DFT results

## Li₄SrAs₂ in R3̄m
PET-OMat-S (machine-learned potential) results
lowest optical phonon at the zone centre (negative if imaginary): 89.31 cm⁻¹

## TlHfSe₂F in P2₁/m
r²SCAN+rVV10 results
distance to the next valence band: 0.07 eV

## Pd₅AuGe in P4/mmm
r²SCAN results
states at the Fermi level: 0.36 per eV per atom

## Zr₃NbC₄ in Cmmm
r²SCAN results
volume: 12.6 Å³ per atom